Calculated properties

| Crystal | Space group | System | Method | Remark | Result |
|---|---|---|---|---|---|
| Ti6Ge2As | P-62m | - | DFT (r2SCAN) | - | optical reflectivity R at 450 nm 46 %; optical reflectivity R at 550 nm 44 %; optical reflectivity R at 633 nm 60 %; optical reflectivity R at 650 nm 61 % |
| Ag2B | Immm | at 4 GPa | PET-OMAD-S (machine-learned potential) | - | volume per atom 13.8 Å³ per atom |
| TiHf5C3N3 | P3m1 | B-for-N substitution (site 2 of 3), 1 of 9 replaced | hybrid DFT (HSE06) | - | near-Fermi-level density of states (DOS, window half-width ≈ 0.4 eV) 0.186 states/eV per atom |
| InNbTi2 | Cmmm | - | MACE-MPA-0 (machine-learned potential) | - | volume per atom 18.5 Å³ per atom |
| HfCu2P2 | P-3m1 | - | DFT (r2SCAN) | - | product of resistivity and electron mean free path along the least favourable axis 54.4 ×10⁻¹⁶ Ω m² |
| Ga2CuPt4Fe | P4/mmm | - | DFT (r2SCAN) | - | Ga 4s orbital occupancy per atom 1.2; EF-referenced center of mass of the occupied Ga 4s partial DOS -7.87 eV; Ga 4p orbital occupancy per atom 2.4; EF-referenced center of mass of the occupied Ga 4p partial DOS -4.71 eV |
| Zn4ScCa | Pmmm | - | DFT (r2SCAN) | - | average Bader volume per Ca atom 13.5 Å^3; average Bader volume per Sc atom 12.5 Å^3; average Bader volume per Zn atom 21.6 Å^3 |
| Ru2Cu3LiO6 | C2/m | - | DFT (r2SCAN) | - | average spin moment per Ru atom including induced moments 2 μ_B |
| Mg3Cs2S4 | Ibam | - | r2SCAN+rVV10 | - | distance to the convex hull 0.0 meV atom⁻¹; cohesive energy 3.79 eV/atom; density ρ 3.13 g/cm^3 |
| SrAu2Zn3 | C2/m | - | DFT (r2SCAN) | - | calculated Eg (with SOC) 0.00 eV |
| SnCaN2 | R-3m | hole transport | r2SCAN+SOC | - | maximum S²σ/τ at room temperature 51 ×10¹⁰ W/(m K² s); maximum S²σ/τ at 600 K 110 ×10¹⁰ W/(m K² s); maximum S²σ/τ at 900 K 140 ×10¹⁰ W/(m K² s) |
| HfZrO4 | Pc | La on Zr's site next to Mg on Hf's site, an ordered alloy | hybrid DFT (HSE06) | the host may rearrange around La_Zr–Mg_Hf(0); the host may rearrange around Mg_Hf(0) | binding energy Eb (isolated defects minus complex) for neutral defects 1.37 eV |
| AlZnCa2 | Fm-3m | - | DFT (r2SCAN) | - | imaginary dielectric function ε2 (interband only) at 3 eV 6.6; imaginary dielectric function ε2 (interband only) at 5 eV 4.0 |
| Al27Cu9As18TeSe17 | Pmm2 | (010) surface | DFT (r2SCAN) | may be polar | surface formation energy 0.72 J/m^2 |
| wurtzite aluminium nitride | - | complex formed by a S-for-N substitution and a Ga-for-Al substitution | hybrid DFT (HSE06) | - | total magnetization for charge state q = +1 0 μ_B; total magnetization for charge state q = 0 1 μ_B; total magnetization for charge state q = -1 0 μ_B |
| SnCuAu2 | Fm-3m | - | DFT-PBEsol | - | E_f -0.01 eV/atom |
| CrNaCs2H6 | P-3m1 | - | DFT (r2SCAN) | - | largest local spin moment inside an integration sphere 2.18 μ_B |
| Pt4Ti2HfSb4 | I-42m | - | DFT (r2SCAN) | - | B0 131 GPa |
| stannic selenide | I-42d | -4.5% uniaxial deformation along [110], cell otherwise fixed | hybrid DFT (HSE06) | - | minimum optical phonon frequency ω_min at the Γ point (imaginary modes negative) 41.50 cm^-1 |
| glassy Se-Sb (18 at.% Sb, balance Se) | - | - | r2SCAN+rVV10 | - | density ρ 4.658 g/cm^3; Young's modulus 15.221 GPa; average bond length 2.503 angstrom |
| C13H8O3S | C2/c | - | r2SCAN+rVV10 | - | distance to the convex hull 260 meV atom⁻¹; cohesive energy 5.37 eV/atom; density ρ 1.68 g/cm^3 |
| magnesium monosulfide | F-43m | (100) surface, top layer half a layer of Mg, then S | DFT (r2SCAN) | - | surface relaxation Δz of the outer Mg atoms (relative to the slab center, outward positive) -0.94 angstrom |
| Zn3PtSc3Si2 | P31m | neutral interstitial Xe, 27-atom supercell | r2SCAN+SOC | - | near-Fermi-level density of states (DOS, window half-width ≈ 0.4 eV) 0.336 states/eV per atom |
| InCl4 | C2/m | - | r2SCAN+rVV10 | - | E_f -1.17 eV/atom |
| ZnNaHP2O7 | P-1 | temperature: 300 K | DFT (r2SCAN) | - | lattice component of thermal conductivity (κl) 1.7 W/mK; lattice thermal conductivity without isotope scattering 1.7 W/mK; phonon thermal conductivity for a grain size of 100 nm 1.5 W/mK; lattice thermal diffusivity 0.70 mm²/s; volumetric specific heat at constant volume 2.41 MJ/(m³ K); specific-heat-weighted anharmonic phonon linewidth in percent of frequency 4.5 |
| CrTi2 | Cmcm | at 4 GPa | hybrid DFT (HSE06) | - | minimum optical phonon frequency ω_min at the Γ point (imaginary modes negative) 105.3 cm^-1 |
| Cr2Ba3SbO9 | Ama2 | - | r2SCAN+U | - | distance to the convex hull 7 meV atom⁻¹; density ρ 6.50 g/cm^3; energy of formation including the spin-orbit interaction -2.590 eV/atom |
| double perovskite barium indium tantalate | - | Co-for-Ta substitution, at the defect's most favorable μ limit | r2SCAN with HSE06 band edges | - | formation energy E_f of the defect with charge 0 for a Fermi level at the top of the valence band 1.41 eV; formation energy E_f of the defect with charge -1 for a Fermi level at the top of the valence band 3.02 eV; formation energy E_f of the defect with charge -2 for a Fermi level at the top of the valence band 5.40 eV |
| GeNb2O6 | Cc | - | DFT (r2SCAN) | - | energy separation between the two highest valence bands 0.76 eV |
| zircon-type PaSiO4 | - | - | DFT (r2SCAN) | - | shortest Si–O bond length 1.64 angstrom; shortest Pa–O bond length 2.33 angstrom |
| SnAgKCl6 | P312 | - | hybrid DFT (HSE06) | - | calculated minimum direct energy gap 3.416 eV |
| In4S2Se3Te | Pm | - | r2SCAN+D3(BJ) | - | calculated minimum direct energy gap 0.734 eV |